DFT results

We ran anisotropic Eliashberg theory in r2SCAN on In3Se2S2 [C2/m] and found that its superconducting transition temperature from anisotropic Eliashberg theory in r2SCAN, including any correction for spin-orbit coupling is 3.0 K.